- EuZnAsH (P3m1): HSE calculated band gap 1.04 eV
- F<sub>6</sub>FeRh (R-3): HSE calculated band gap 3.07 eV
- PdPtScY (F-43m): HSE calculated band gap 0.00 eV
- rhombohedral Cl<sub>3</sub>CsGe: r2SCAN0 calculated band gap 3.94 eV
- LaO<sub>3</sub>Pt (P2<sub>1</sub>/m): HSE calculated band gap 0.58 eV
- Na4VO4 (P-1): HSE calculated band gap 2.20 eV
- GaNb<sub>2</sub>Sb<sub>2</sub>Sn (P-4m2): GGA-PBEsol calculated band gap 0.00 eV
- P<sub>5</sub>Y (P2<sub>1</sub>/m), ε_[010] = +0.8%, uniaxial: GGA-PBEsol calculated band gap 0.00 eV
- Dy1 In4 Pt4 (P6$_{3}$/mmc, no. 194): r²SCAN (remark: 4f levels left out) calculated band gap 0.00 eV
- Ca<sub>3</sub>Co<sub>2</sub>O<sub>7</sub> (Cc): r2SCAN+U calculated band gap 0.68 eV
- C<sub>23</sub>H<sub>27</sub>BrO<sub>4</sub> (P1): HSE calculated band gap 3.75 eV
- NbPtSnTe<sub>6</sub> (R3), (0001)-plane biaxial strain: -1%: optB88-vdW calculated band gap 0.00 eV
- Cu<sub>2</sub>GeS<sub>3</sub>TeZn (Cm): HSE calculated band gap 1.22 eV
- AsCaClMg<sub>3</sub>Se<sub>2</sub> (Immm): r²SCAN calculated band gap 1.52 eV
- As<sub>2</sub>GeSe<sub>5</sub> (P2<sub>1</sub>): r2SCAN+rVV10 calculated band gap 0.95 eV
- In2ZrN2 (R-3m): vdW-DF3-opt2 calculated band gap 0.34 eV
- NaFeF6 (R-3): HSE calculated band gap 3.26 eV
- cubic CeO<sub>2</sub>, (110)-plane biaxial strain: -1.5%: r²SCAN calculated band gap 2.21 eV; vs observed: unstrained CeO2 (Fm-3m): band gap 3.2 eV (bulk)
- BaPtAs2 (Cm): HSE calculated band gap 0.00 eV
- RhSi<sub>2</sub>TcYb (I-4m2): HSE calculated band gap 0.00 eV
- O<sub>4</sub>SiSn (Pmma): HSE12s calculated band gap 4.71 eV
- Ni<sub>4</sub>PdTa (F-43m): r²SCAN calculated band gap 0.00 eV
- CaF<sub>3</sub>Rb (Pm-3m): r2SCAN+D4 calculated band gap 7.47 eV; vs observed: band gap 10.8 eV (perovskite, impurity luminescence excitation spectrum)
- Cs<sub>3</sub>Rb<sub>5</sub>S<sub>4</sub> (Pm): LDA calculated band gap 1.97 eV